As1 In3 Se2 Te1 in Cm, monoclinic / r2SCAN meta-GGA (remark: signs depend on the cell's orientation) / second-harmonic coefficient (d32): -83.4 pm/V / second-harmonic coefficient (d11): 59.7 pm/V / second-harmonic coefficient (d13): -48.2 pm/V / second-harmonic coefficient (d12): -19.4 pm/V / second-harmonic coefficient (d33): 17.0 pm/V / second-harmonic coefficient (d31): 14.6 pm/V
TaRu(110)/disilicon dinitride oxide (010) / r²SCAN+rVV10 with HSE06 band edges (remark: this method failed a lab check: a barrier's change between two metals on one substrate) / electron barrier: 4.17 eV / hole barrier: 2.49 eV
Cr4 Mn1 V5 in P4/mmm, tetragonal / r2SCAN meta-GGA / field gradient Vzz (Mn): -1.75 ×10²¹ V/m² / field gradient's asymmetry (Mn): 0.00 / quadrupole coupling size (Mn): 13.9 MHz / highest NQR line (Mn): 4.18 MHz
wurtzite SiGe, +1.2% [11-20]/[0001] shear strain / DFT-LDA / lowest optical phonon at the zone centre (negative if imaginary): 66.50 cm⁻¹